DFT results

HgCd5O6 (C2/m, monoclinic); r2SCAN meta-GGA; volume of the conventional unit cell: 318.0 Å³; number of formula units Z: 2
Mg2HfSiO6 (Cc, monoclinic); MACE-MPA-0 (machine-learned potential); volume of the conventional unit cell: 465.5 Å³; number of formula units Z: 4